GGA-PBEsol run on Cu3AsS4 (P-43m) finished: cell volume = 144.2 Å³, number of formula units Z = 1, volume per atom = 18.03 Å³